Calculated properties

Q: What does optPBE-vdW give for CaPb3F8 (space group Pm-3m)?
A: The volume of the unit cell (12 atoms) is 203.1 Å³ and the volume per atom is 16.92 Å³.

Task: estimate the r²SCAN result for Ti$_{3}$TaNb$_{2}$C$_{6}$ (space group No. 10).
Answer: cell volume (Z = 1) 128.6 Å³

Task: estimate the GGA-PBE result for NbSiC$_{2}$ (space group No. 186).
Answer: cell volume V 99.56 Å³ and number of atoms in the cell 8

Q: What does GGA-PBE give for ordered KCl$_{0.5}$I$_{0.5}$ (space group No. 166)?
A: The unit cell volume (hexagonal axes) is 467.2 Å³, the number of atoms in the cell is 12 and the volume per atom is 38.94 Å³.

Task: estimate the GGA-PBEsol result for YLi$_{2}$B$_{2}$C (space group No. 139).
Answer: unit cell volume (Z = 2) 150.3 Å³ and volume per atom 12.53 Å³

Task: estimate the GGA-PBE result for ZnSiN$_{2}$ (space group No. 156).
Answer: unit-cell volume (4 atoms) 43.15 Å³

Q: What does GGA-PBE give for TiTaCo (space group No. 70)?
A: The volume of the unit cell is 730.1 Å³ and the number of atoms in the cell is 48.

Q: What does HSE give for ScAsSe (space group No. 139)?
A: The cell volume V is 233.7 Å³, the number of atoms in the cell is 12 and the volume per atom is 19.48 Å³.